Simulation summary

## LiAu4 in I4/m
r2SCAN meta-GGA results
magnetic moment: 0.00 μB/formula unit

## Ti₃ZnLi₂O₈ in R3m
r2SCAN meta-GGA results
total moment μ_tot: 0.00 μB per formula unit

## RuZrPb₂O₆ in R3m
DFT (PBE) results
remark: another spin order may be lower
total spin moment: 2.0 μB per formula unit

## L21 FeCo₂Si
DFT (PBE) results
net moment per formula unit: 5.49 μB

## TaCrIr10 in C2/m
r2SCAN+rVV10 results
remark: another spin order may be lower
magnetic moment: 1.09 μB per formula unit

## Zn4In3Al3Sb2N12 in P1
r2SCAN+rVV10 results
net magnetic moment: 0.00 μB per formula unit

## Mn3RuGaSb5 in C2/m
r2SCAN+rVV10 results
remark: the magnetic order is undecided
net moment per formula unit: 10.41 μB

## As₂O₃Te₂Cl₈ in I-4
r2SCAN+rVV10 results
total spin moment per formula unit: 0.00 μB